DFT results

HSEsol gives CaMgPoTe (I212121) a cell volume (16 atoms) of 629.8 Å³.
DFT-PBE gives GaTaC2 (R3m) a cell volume (hexagonal axes) of 166.5 Å³ and a number of atoms in the cell of 12.
r2SCAN+rVV10 gives FrI2F (P4/mmm) a cell volume (4 atoms) of 154.3 Å³.
PET-OMat-S (machine-learned potential) predicts that Ag2PbS2Te (Imm2) has a cell volume (12 atoms) of 345.4 Å³.
r2SCAN+rVV10 predicts that Ba2ZnSbN (P2_1/m) has a cell volume (10 atoms) of 282.7 Å³.
DFT (r2SCAN) gives Np(P2S6)2 (I4_1/a) a cell volume of 1710 Å³ and a number of atoms in the cell of 68.
DFT (r2SCAN) gives LaYCl6 (P-3) a cell volume of 408.0 Å³, a number of atoms in the cell of 16 and a volume per atom of 25.50 Å³.
DFT (r2SCAN) gives HfIrPt2 (P4/mmm) a cell volume of 63.08 Å³, a number of formula units Z of 1 and a volume per atom of 15.77 Å³.